[DFT-r2SCAN] NdCuOSe (P4/nmm): E(VB) − E(VB−1) = 0.00 eV